[r2SCAN+rVV10] TlLaGeS4 (P21/m): ΔHf = -1.24 eV per atom
[r2SCAN meta-GGA] K2NaAlAs2 (Ibam): ΔHf = -0.73 eV per atom
[PET-OMat-S (machine-learned potential)] Au5Zn4Sn (P4/mmm): ΔHf = -0.18 eV per atom
[DFT-LDA] Ga3Al4P6Sb (R3m) (remark: doubtful: it includes the strain energy of another functional's geometry): ΔHf = -0.43 eV per atom
[DFT (PBEsol)] ZnGePAs (Cc): ΔHf = -0.17 eV per atom
[SevenNet-l3i5 (machine-learned potential)] ZrFeCo (Imma): ΔHf = -0.34 eV per atom
[r2SCAN meta-GGA] BaYGe2 (P2_1/c): ΔHf = -0.80 eV per atom
[revTPSS] Ba3Hf2O7 (I4/mmm) (remark: doubtful: it includes the strain energy of another functional's geometry): ΔHf = -3.32 eV per atom